Computed values

Calculations on tetragonal In3Al2P5 (indium aluminum phosphide) (#119) with GFN1-xTB (tight binding) yield a K_0 of 70 GPa.
Calculations on orthorhombic vanadium dioxide fluoride (#19) with r2SCAN yield a V 3d orbital occupancy per atom of 2.8, a vanadium 3d band centre (filled states only, valence band top at zero) of -3.36 eV, an O 2p orbital occupancy per atom of 4.7, an oxygen 2p band centre (filled states only, valence band top at zero) of -2.20 eV, a F 2p orbital occupancy per atom of 5.5 and a fluorine 2p band centre (filled states only, valence band top at zero) of -2.54 eV.
With r²SCAN+U+rVV10, we obtain for TlMnBr2Cl (P4/mmm) a Tl-site V_zz of -2.20 ×10²¹ V/m², an asymmetry parameter η of the Tl EFG tensor of 0.00, a Mn-site V_zz of -2.21 ×10²¹ V/m², an asymmetry parameter η of the Mn EFG tensor of 0.00, an absolute value of eQV_zz/h at the manganese nucleus of 17.7 MHz and a Mn NQR frequency ν_NQR (highest line) of 5.30 MHz.
Calculations on monoclinic CsLi2S3H3 (#11) with r2SCAN yield a Cs 5p orbital occupancy per atom of 6.0, a cesium 5p band centre (filled states only, valence band top at zero) of -7.40 eV, a H 1s orbital occupancy per atom of 0.6, a hydrogen 1s band centre (filled states only, valence band top at zero) of -5.37 eV, a S 3p orbital occupancy per atom of 5.0 and a sulfur 3p band centre (filled states only, valence band top at zero) of -1.48 eV.
With r2SCAN, we obtain for Y8PtAs3Se4 (R-3m) a modulus of rigidity of 41.8 GPa, a Young's modulus of 106 GPa, a Poisson's ratio ν of 0.26, a theoretical density of 6.14 g cm⁻³ and a bulk modulus (K) of 74.8 GPa.
With PBEsol, we obtain for a (10-11)-oriented surface of rhombohedral Ba-Pd-Pt compound BaPdPt2 (#166) a surface energy σ of 1.2 J/m2.
Calculations on tetragonal Li-Pa-Pt compound LiPaPt6 (#123) with r2SCAN yield a Pa 6d orbital occupancy per atom of 3.4, a normalized first moment of the occupied Pa 6d projected density of states about E_F of -4.19 eV, a Pa 5f orbital occupancy per atom of 1.7, a normalized first moment of the occupied Pa 5f projected density of states about E_F of -2.76 eV, a Pt 5d orbital occupancy per atom of 8.9 and a normalized first moment of the occupied Pt 5d projected density of states about E_F of -3.30 eV.
With r2SCAN, we obtain for orthorhombic La-Au compound La3Au5 (#43) a plasma frequency ω_p of 2.35 eV, an rms Fermi velocity ⟨v_F²⟩^(1/2) of 2.95 ×10⁵ m/s, a ρ_0λ product of 28.6 ×10⁻¹⁶ Ω m², an ω_p,min of 2.09 eV, a highest plasma frequency ω_p in any direction of 2.49 eV and a ρλ along the most favorable axis of 24.9 ×10⁻¹⁶ Ω m².